formula, symmetry, method, result
GaIn₃Rh₄Zr₄, Imm2, DFT (r2SCAN), cell volume V 439.8 Å³; number of formula units Z 2
K2PdTe2, Immm, DFT (r2SCAN), volume of the conventional unit cell 328.1 Å³; number of atoms in the cell 10
Sn₂Rh, Fm-3m, vdW-DF3-opt2, unit cell volume (12 atoms) 257.1 Å³; volume per atom 21.42 Å³
SnAl₂PbO₆, R32, DFT (PBEsol), volume of the conventional unit cell (hexagonal axes) 318.9 Å³; number of atoms in the cell 30
SnMg, Pm-3m, vdW-DF3-opt2, volume of the conventional unit cell (Z = 1) 48.01 Å³; volume per atom 24.01 Å³
HgZn₂Te₃, I2₁2₁2₁, PET-OMat-S (machine-learned potential), unit cell volume (Z = 4) 685.0 Å³
RuSrLiNaSi, P4/nmm, DFT (r2SCAN), conventional cell volume (Z = 2) 266.8 Å³
Sn₆Co₄Sc, I-42m, DFT (r2SCAN), unit cell volume (22 atoms) 404.4 Å³
MnS, R-3m, SevenNet-0 (machine-learned potential), conventional cell volume (hexagonal axes) 101.0 Å³; number of atoms in the cell 6
ZnSnBaSb₂, Cmc2₁, PET-MAD-S 1.6 (machine-learned potential), unit-cell volume 623.4 Å³; number of atoms in the cell 20
CsSbH₂Br₈, P-1, r2SCAN+rVV10, unit cell volume 387.8 Å³; number of formula units Z 1
AlNa₄NH₄, Imm2, r2SCAN+rVV10, conventional cell volume 267.6 Å³; number of formula units Z 2
Be₂SrSi₂O₇, Pmn2₁, DFT (PBEsol), cell volume 255.4 Å³; number of formula units Z 2; volume per atom 10.64 Å³
ordered In₀.₅Al₀.₅P, P-4m2, PET-OMAD-S (machine-learned potential), unit cell volume (4 atoms) 91.04 Å³
SnPt₂MgSr, I-4m2, PET-MAD-S 1.6 (machine-learned potential), volume of the conventional unit cell (Z = 2) 222.7 Å³
monoclinic double perovskite NbYbSr₂O₆, -, DFT (LDA), cell volume V (20 atoms) 264.8 Å³; volume per atom 13.24 Å³
ordered NiGe₀.₂₅Si₀.₇₅, R3, DFT (PBEsol), conventional cell volume (hexagonal axes) 276.6 Å³; number of atoms in the cell 24
NiTeSe, P3m1, DFT (PBEsol), cell volume (Z = 1) 58.12 Å³
ZrBa₄O₆, R-3c, DFT (PBEsol), "conventional cell volume (hexagonal axes, 66 atoms) 1190 Å³"
CaSrNBr, P6₃mc, PET-MAD-S 1.6 (machine-learned potential), unit cell volume (Z = 2) 179.8 Å³; volume per atom 22.47 Å³
GaAu₂Sr₆, Fmmm, r2SCAN+rVV10, conventional cell volume (Z = 4) 1288 Å³
Zn₃BN₃, P4/mmm, MACE-MPA-0 (machine-learned potential), cell volume V 76.41 Å³; number of formula units Z 1
PdCo₃, P-6m2, EAM (force field), cell volume (4 atoms) 48.85 Å³
In₄Ni, Im-3m, HSEsol, cell volume (10 atoms) 220.2 Å³
InCo₆Eu₁₂, Im-3, PBE+U, unit cell volume (Z = 2) 1164 Å³
AlPt₂Si₃, P-4m2, DFT (r2SCAN), unit-cell volume (6 atoms) 96.12 Å³; volume per atom 16.02 Å³
La₂O₂Se, P-3m1, DFT (r2SCAN), unit-cell volume (Z = 1) 104.0 Å³; volume per atom 20.81 Å³
BaZnBiH, P3m1, DFT (r2SCAN), unit-cell volume (Z = 1) 99.07 Å³
SnMgO₂, P4mm, PBEsol+D3, volume of the unit cell 65.86 Å³; number of formula units Z 1
CoCsO₂, C2/c, r2SCAN+U, unit cell volume (32 atoms) 617.9 Å³; volume per atom 19.31 Å³
Al₂Cu₃Co₅, Pm, PET-OMat-S (machine-learned potential), unit cell volume (10 atoms) 118.1 Å³; volume per atom 11.81 Å³
Zn₄Li₄P₃N, P-43m, DFT (PBEsol), unit cell volume (Z = 1) 167.3 Å³; volume per atom 13.94 Å³